DFT results

r2SCAN with spin–orbit coupling run on YbHAt (P4/nmm) finished: valence spin splitting = 0.00 meV, valence spin splitting coefficient α = 0.00 eV Å, conduction spin splitting = 0.00 meV, conduction spin splitting coefficient α = 0.00 eV Å
r2SCAN with spin–orbit coupling run on MgCdTe2 (P3m1) finished: valence spin splitting = 0.00 meV, conduction spin splitting = 0.00 meV, conduction spin splitting coefficient α = 0.31 eV Å
r2SCAN with spin–orbit coupling run on LiTlHfF6 (P-31c) finished: valence spin splitting = 0.00 meV, valence spin splitting coefficient α = 0.00 eV Å, conduction spin splitting = 0.00 meV, conduction spin splitting coefficient α = 0.00 eV Å
r2SCAN with spin–orbit coupling run on Na₂HfTeO₆ (R3̄) finished: valence spin splitting = 0.00 meV, valence spin splitting coefficient α = 0.00 eV Å, conduction spin splitting = 0.00 meV, conduction spin splitting coefficient α = 0.00 eV Å
r2SCAN with spin–orbit coupling run on lutetium scandate (P6₃/mmc) finished: valence spin splitting = 0.00 meV, valence spin splitting coefficient α = 0.00 eV Å, conduction spin splitting = 0.00 meV, conduction spin splitting coefficient α = 0.00 eV Å
r2SCAN with spin–orbit coupling run on LaAuS₂ (P2₁/m) finished: valence spin splitting = 0.00 meV, valence spin splitting coefficient α = 0.00 eV Å, conduction spin splitting = 0.00 meV, conduction spin splitting coefficient α = 0.00 eV Å
r2SCAN with spin–orbit coupling run on C₁₅H₁₄F₂N₂O (P2₁2₁2) finished: valence spin splitting = 0.00 meV, conduction spin splitting = 0.00 meV
r2SCAN with spin–orbit coupling run on CsTlAgCl₃ (P2₁/m) finished: valence spin splitting = 0.00 meV, valence spin splitting coefficient α = 0.00 eV Å, conduction spin splitting = 0.00 meV, conduction spin splitting coefficient α = 0.00 eV Å
r2SCAN with spin–orbit coupling run on C₂H₈CaO₆P₂ (C2/c) finished: valence spin splitting = 0.00 meV, valence spin splitting coefficient α = 0.00 eV Å, conduction spin splitting = 0.00 meV, conduction spin splitting coefficient α = 0.00 eV Å
r2SCAN with spin–orbit coupling run on C₆H₁₀N₂Na₂O₁₀S₂Zn (P2₁/c) finished: valence spin splitting = 0.00 meV, valence spin splitting coefficient α = 0.00 eV Å, conduction spin splitting = 0.00 meV, conduction spin splitting coefficient α = 0.00 eV Å
r2SCAN with spin–orbit coupling run on Tl2SnCl2F2 (I4/mmm) finished: valence spin splitting = 0.00 meV, valence spin splitting coefficient α = 0.00 eV Å, conduction spin splitting = 0.00 meV, conduction spin splitting coefficient α = 0.00 eV Å
r2SCAN with spin–orbit coupling run on SrGeOSe₂ (P2₁2₁2₁) finished: valence spin splitting = 3 meV, valence spin splitting coefficient α = 0.08 eV Å, conduction spin splitting = 0.00 meV
r2SCAN with spin–orbit coupling run on Li₂YAcTe₄ (P2/m) finished: valence spin splitting = 0.00 meV, valence spin splitting coefficient α = 0.00 eV Å, conduction spin splitting = 0.00 meV, conduction spin splitting coefficient α = 0.00 eV Å
r2SCAN with spin–orbit coupling run on NaV₃O₆(SO₄)₂ (R32) finished: valence spin splitting = 0.00 meV, conduction spin splitting = 1 meV
r2SCAN with spin–orbit coupling run on K₂Zn₅As₄ (Cmcm) finished: valence spin splitting = 0.00 meV, valence spin splitting coefficient α = 0.00 eV Å, conduction spin splitting = 0.00 meV, conduction spin splitting coefficient α = 0.00 eV Å
r2SCAN with spin–orbit coupling run on Ag₃SiF₇ (Cm) finished: valence spin splitting = 58 meV, valence spin splitting coefficient α = 0.20 eV Å, conduction spin splitting = 0.00 meV
r2SCAN with spin–orbit coupling run on KCaCuH₄ (P2₁/m) finished: valence spin splitting = 0.00 meV, valence spin splitting coefficient α = 0.00 eV Å, conduction spin splitting = 0.00 meV, conduction spin splitting coefficient α = 0.00 eV Å
r2SCAN with spin–orbit coupling run on Sr(NH₃)₂Br₂ (C2/m) finished: valence spin splitting = 0.00 meV, valence spin splitting coefficient α = 0.00 eV Å, conduction spin splitting = 0.00 meV, conduction spin splitting coefficient α = 0.00 eV Å
r2SCAN with spin–orbit coupling run on Ga₅P₃Se₂S (Pmm2) finished: valence spin splitting = 0.00 meV, valence spin splitting coefficient α = 0.14 eV Å, conduction spin splitting = 0.00 meV, conduction spin splitting coefficient α = 0.14 eV Å
r2SCAN with spin–orbit coupling run on mercury(I) fluoride (I4/mmm) finished: valence spin splitting = 0.00 meV, valence spin splitting coefficient α = 0.00 eV Å, conduction spin splitting = 0.00 meV, conduction spin splitting coefficient α = 0.00 eV Å
r2SCAN with spin–orbit coupling run on RbNaScF₅ (C2/c) finished: valence spin splitting = 0.00 meV, valence spin splitting coefficient α = 0.00 eV Å, conduction spin splitting = 0.00 meV, conduction spin splitting coefficient α = 0.00 eV Å
r2SCAN with spin–orbit coupling run on CsRb₂SbCl₆ (R3) finished: valence spin splitting = 0.00 meV, conduction split off energy = 0.55 eV, conduction spin splitting = 23 meV, conduction spin splitting coefficient α = 0.17 eV Å
r2SCAN with spin–orbit coupling run on RbNaHfCl6 (P-31c) finished: valence spin splitting = 0.00 meV, valence spin splitting coefficient α = 0.00 eV Å, conduction spin splitting = 0.00 meV, conduction spin splitting coefficient α = 0.00 eV Å
r2SCAN with spin–orbit coupling run on bismuth telluride chloride (P6₃mc) finished: valence spin splitting = 160 meV, conduction spin splitting = 100 meV, conduction spin splitting coefficient α = 1.8 eV Å